Task: estimate the r2SCAN+rVV10, against HSE06's band edges result for interstitial H in beta-HgS (F-43m).
Answer: H⁺ interstitial formation energy at the valence band edge 0.22 eV